Computed values

With DFT-r2SCAN, we obtain for Mg4In3 [Immm] an unscreened plasma frequency of 8.03 eV, an rms Fermi velocity ⟨v_F²⟩^(1/2) of 12.4 ×10⁵ m/s, a bulk resistivity × electron mean free path of 10.0 ×10⁻¹⁶ Ω m², a smallest intraband plasma frequency of 7.49 eV, a plasma frequency along the direction where it is highest of 8.53 eV and a ρ_0λ along the best axis of 9.38 ×10⁻¹⁶ Ω m².